1T-VSe2 (space group P-3m1, trigonal) | rVV10 | volume of the conventional unit cell 62.43 Å³ | number of atoms in the cell 3 | volume per atom 20.81 Å³
La2Ti2O7 (space group C2/m, monoclinic) | MACE-MPA-0 (machine-learned potential) | volume of the conventional unit cell 372.7 Å³ | number of atoms in the cell 22 | volume per atom 16.94 Å³
RhSn2 (space group Fm-3m, cubic) | PBEsol | volume of the conventional unit cell (12 atoms) 252.3 Å³
In5AlAs3Bi3 (space group P3m1) | LDA | volume of the conventional unit cell 371.8 Å³ | number of formula units Z 1
YZr2As3 (space group Immm, orthorhombic) | r2SCAN | volume of the conventional unit cell (Z = 2) 258.6 Å³
Li2BaCd2Ge2 (space group C2/m) | PET-OMat-S (machine-learned potential) | volume of the conventional unit cell (Z = 2) 327.4 Å³
Hf3TiC4 (space group P4/mmm) | WC | volume of the conventional unit cell 94.56 Å³ | number of formula units Z 1
HfMo2O6 (space group P42/mnm) | r2SCAN | volume of the conventional unit cell 212.4 Å³ | number of atoms in the cell 18